With DFT-PBE, we obtain for LiRh2Si2 (#139) a mass per unit volume of 5.68 g/cc, a signed distance to the hull of all other phases (positive above) of 48 meV/atom, a cohesion energy of 5.14 eV atom⁻¹ and an electronic density of states at the Fermi level N(EF) of 0.44 per eV per atom.
With r2SCAN+rVV10, we obtain for ScNiSi3 (#65) an E_form of -0.66 eV atom⁻¹.
Calculations on AgCuTi2 (P3m1) (on the lattice of AgCuAl2) with DFT-PBEsol yield a DOS within ~0.2 eV of EF of 0.806 states/eV per atom, an average vF of 2.043 10⁵ m/s, an isotropically averaged Drude plasma energy of 2.274 eV, a Drude ħω_p (ab-plane component) of 2.325 eV, an unscreened plasma frequency along c of 2.169 eV and a product of resistivity and electron mean free path, averaged over directions of 22.04 10⁻¹⁶ Ω m².
Calculations on LiPSO6 (#1) with an optimally tuned hybrid yield a calculated VBM–CBM gap of 9.91 eV.